DFT results

DFT-r2SCAN gives a randomly mixed alloy of Sr(Bi0.75Sb0.25)2O6 [P-31m, #162] a ΔE_mix of 3.5 meV/atom, an Ω (regular solution model) of 0.084 eV per shared site, a ρ_calc of 6.58 g/cm3 and a V/V_Vegard − 1 of 0.0 %.